Nb₄AsSe (space group #51) | r2SCAN+rVV10 | magnetic moment: 0.00 μB/formula unit